Computed values

r2SCAN gives rhombohedral HgAl4Sb4Te (R3m) a reciprocal of the direction-averaged inverse hole effective mass of 0.206 m_e.

r2SCAN gives monoclinic NaN2HO6 (C2/c) an E(VB) − E(VB−1) of 0.01 eV.

r²SCAN+rVV10 gives monoclinic Cs2Hg2UBr6 (C2/m) a uranium site moment of 1.97 μ_B.

r2SCAN gives UAm2N4 (Pbam) a plasma frequency ω_p of 1.13 eV, a root-mean-square Fermi velocity of 0.83 ×10⁵ m/s, a bulk resistivity × electron mean free path of 36.2 ×10⁻¹⁶ Ω m², a minimum plasma energy ħω_p of 0.87 eV, a largest principal plasma frequency of 1.26 eV and a ρλ product along the best axis of 30.3 ×10⁻¹⁶ Ω m².

r²SCAN + SOC gives trigonal CaI2·6H2O (P321) a spin splitting of the valence band of 4 meV and an energy separation of the spin-split conduction bands of 0.00 meV.

r²SCAN+rVV10 gives Tl3CeU2Se6 (C2/m) a calculated minimum direct band gap of 0.65 eV and a calculated fundamental gap including spin–orbit effects of 0.51 eV.

r²SCAN's bands fitted to HSE06's (with spin-orbit coupling) predicts that tetragonal AgCu2TaTe4 (P-42m) (temperature: 600, bands: hse06, carriers: electrons, doping: 19) has an E_g used (HSE06+SOC) of 1.59 eV.

r2SCAN predicts that tetragonal PaPtCuSi2 (I-4m2) has a Fermi-level density of states g(E_F) in the presence of SOC of 0.62 per eV per atom.

v2-sregTM gives a (101) film of Fe3Pt2Pd (about 10 Å thick ({301} on the underlying tetragonal axes)) a net spin moment of 1.70 μB per atom.

HSE06 gives orthorhombic MoO2 (Pnma) a calculated minimum direct band gap of 1.64 eV.

r²SCAN+rVV10 predicts that Re2MoTe6 (C2/m) (at 8 GPa) has a longest Mo bond length in the first coordination shell of 3.327 Å and a ΔV/V_0 of -12.48 %.

r²SCAN+rVV10 predicts that Im-3m Nb(100) on Cmcm Al2TiO5(011) has a d_min (film–substrate) of 2.09 Å and an interface dipole of 0.164 eV.